First-principles data

fergusonite LuNbO₄ in C2/c, conduction electrons by r2SCAN with spin–orbit coupling -> maximum power factor divided by relaxation time at 300 K 21 ×10¹⁰ W/(m K² s), maximum power factor divided by relaxation time at 600 K 36 ×10¹⁰ W/(m K² s), maximum power factor divided by relaxation time at 900 K 39 ×10¹⁰ W/(m K² s)
La6CrO12 in R-3, electrons by r2SCAN with spin–orbit coupling (remark: The undoped crystal's own electrons and holes change the coefficient by 10 μV/K or more up to 10¹⁸ per cm³ at 600 K and up to 10²⁰ at 900 K, and the second set's often at heavier doping and lower temperature too. Those values, of which some even have their sign reversed, hang on the gap, and on giving electrons and holes the same relaxation time. r2SCAN usually makes a gap too narrow. HSE06 gives these bands a gap of 2.03 eV; The electrons are so heavy that they may hop rather than move in bands, which the calculation assumes) -> maximum power factor divided by relaxation time at 300 K 3.7 ×10¹⁰ W/(m K² s), maximum power factor divided by relaxation time at 600 K 2.6 ×10¹⁰ W/(m K² s), maximum power factor divided by relaxation time at 900 K 1.9 ×10¹⁰ W/(m K² s)
ThCu₂Si₂ in I4/mmm, conduction electrons by r2SCAN with spin–orbit coupling (remark: The undoped crystal's own electrons and holes change the coefficient by 10 μV/K or more up to 10²¹ per cm³ at 300 K, up to 10²¹ at 600 K and up to 10²¹ at 900 K, and the second set's often at heavier doping and lower temperature too. Those values, of which some even have their sign reversed, hang on the overlap, and on giving electrons and holes the same relaxation time. r2SCAN can close a real gap) -> maximum power factor divided by relaxation time at 300 K 0.077 ×10¹⁰ W/(m K² s), maximum power factor divided by relaxation time at 600 K 0.35 ×10¹⁰ W/(m K² s), maximum power factor divided by relaxation time at 900 K 2.1 ×10¹⁰ W/(m K² s)
Ba₃TiSn₂O₉ in P3̄m1, holes in the valence band by r2SCAN with spin–orbit coupling -> maximum power factor divided by relaxation time at 300 K 33 ×10¹⁰ W/(m K² s), maximum power factor divided by relaxation time at 600 K 54 ×10¹⁰ W/(m K² s), maximum power factor divided by relaxation time at 900 K 64 ×10¹⁰ W/(m K² s)
In(TeO3)Cl in P21/c, holes by HSE06 with spin–orbit coupling -> maximum power factor divided by relaxation time at 300 K 8.4 ×10¹⁰ W/(m K² s), maximum power factor divided by relaxation time at 600 K 17 ×10¹⁰ W/(m K² s), maximum power factor divided by relaxation time at 900 K 25 ×10¹⁰ W/(m K² s)
orthorhombic perovskite SrZrO₃ in Pnma, holes in the valence band by HSE06 with spin–orbit coupling -> maximum power factor divided by relaxation time at 300 K 28 ×10¹⁰ W/(m K² s), maximum power factor divided by relaxation time at 600 K 43 ×10¹⁰ W/(m K² s), maximum power factor divided by relaxation time at 900 K 50 ×10¹⁰ W/(m K² s)
CsAuF₄ in Immm, conduction electrons by r2SCAN with spin–orbit coupling -> maximum power factor divided by relaxation time at 300 K 14 ×10¹⁰ W/(m K² s), maximum power factor divided by relaxation time at 600 K 13 ×10¹⁰ W/(m K² s), maximum power factor divided by relaxation time at 900 K 11 ×10¹⁰ W/(m K² s)
Cu₂MgSiTeSe₃ in Cm, conduction electrons by r2SCAN with spin–orbit coupling -> (S²σ/τ)_max at T = 300 K subject to abs(S) ≥ 100 μV/K 1.6 ×10¹⁰ W/(m K² s), (S²σ/τ)_max at T = 600 K subject to abs(S) ≥ 100 μV/K 8.2 ×10¹⁰ W/(m K² s), (S²σ/τ)_max at T = 900 K subject to abs(S) ≥ 100 μV/K 27 ×10¹⁰ W/(m K² s)
CsBa₂Nb₃O₁₀ in P4/mmm, conduction electrons by HSE06 with spin–orbit coupling -> maximum power factor divided by relaxation time at 300 K 3.8 ×10¹⁰ W/(m K² s), maximum power factor divided by relaxation time at 600 K 7.3 ×10¹⁰ W/(m K² s), maximum power factor divided by relaxation time at 900 K 11 ×10¹⁰ W/(m K² s)
Cd2OS in Cmc21, holes by r2SCAN with spin–orbit coupling (remark: The undoped crystal's own electrons and holes change the coefficient by 10 μV/K or more up to 10¹⁸ per cm³ at 600 K and up to 10¹⁹ at 900 K, and the second set's often at heavier doping and lower temperature too. Those values, of which some even have their sign reversed, hang on the gap, and on giving electrons and holes the same relaxation time. r2SCAN usually makes a gap too narrow. HSE06 gives these bands a gap of 1.06 eV) -> maximum power factor divided by relaxation time at 300 K 25 ×10¹⁰ W/(m K² s), maximum power factor divided by relaxation time at 600 K 53 ×10¹⁰ W/(m K² s), maximum power factor divided by relaxation time at 900 K 72 ×10¹⁰ W/(m K² s)
CaMg₂P₂ in P3̄m1, holes in the valence band by r2SCAN with spin–orbit coupling -> maximum power factor divided by relaxation time at 300 K 8.5 ×10¹⁰ W/(m K² s), maximum power factor divided by relaxation time at 600 K 28 ×10¹⁰ W/(m K² s), maximum power factor divided by relaxation time at 900 K 52 ×10¹⁰ W/(m K² s)
Sc₂Se₃ in C2/m, conduction electrons by r2SCAN with spin–orbit coupling (remark: The undoped crystal's own electrons and holes change the coefficient by 10 μV/K or more up to 10¹⁸ per cm³ at 900 K, and the second set's often at heavier doping and lower temperature too. Those values hang on the gap, and on giving electrons and holes the same relaxation time. r2SCAN usually makes a gap too narrow. HSE06 gives these bands a gap of 1.24 eV) -> maximum power factor divided by relaxation time at 300 K 12 ×10¹⁰ W/(m K² s), maximum power factor divided by relaxation time at 600 K 30 ×10¹⁰ W/(m K² s), maximum power factor divided by relaxation time at 900 K 47 ×10¹⁰ W/(m K² s)
GaNbO₄ in Pnc2, conduction electrons by HSE06 with spin–orbit coupling -> maximum power factor divided by relaxation time at 300 K 27 ×10¹⁰ W/(m K² s), maximum power factor divided by relaxation time at 600 K 33 ×10¹⁰ W/(m K² s), maximum power factor divided by relaxation time at 900 K 31 ×10¹⁰ W/(m K² s)
Zn₂Sn₂Sb₃As in C2, conduction electrons by HSE06 with spin–orbit coupling -> (S²σ/τ)_max at T = 300 K subject to abs(S) ≥ 100 μV/K 3.7 ×10¹⁰ W/(m K² s), (S²σ/τ)_max at T = 600 K subject to abs(S) ≥ 100 μV/K 13 ×10¹⁰ W/(m K² s)
CuGaSnSe4 in I-4, holes by HSE06 with spin–orbit coupling -> (S²σ/τ)_max at T = 300 K subject to abs(S) ≥ 100 μV/K 9.6 ×10¹⁰ W/(m K² s)
LaTeF in P6₃/mmc, conduction electrons by r2SCAN with spin–orbit coupling -> (S²σ/τ)_max at T = 600 K subject to abs(S) ≥ 100 μV/K 6.3 ×10¹⁰ W/(m K² s), (S²σ/τ)_max at T = 900 K subject to abs(S) ≥ 100 μV/K 14 ×10¹⁰ W/(m K² s)